Compound & Space group & Method & ρλ product along the least favorable axis [×10⁻¹⁶ Ω m²] \\
\hline
Rh$_{9}$Ir$_{2}$Cu & P4/mmm, No. 123 & DFT-r2SCAN & 10.5 \\
La$_{2}$PtP$_{2}$ & P6$_{3}$/mmc, No. 194 & DFT-r2SCAN & 83.4 \\